Formula, Space group, Theory, Smallest principal plasma frequency ħω_p [eV], Ratio of the two largest principal plasma energies (smaller/larger), Integrated solar absorptance A_sol of an optically flat surface [%], −ε1/ε2 at 555 nm, R(555 nm) [%]
Ti10O13N3, "Cm, no. 8", r²SCAN, 0.69, 0.39, 60, 0.00, 9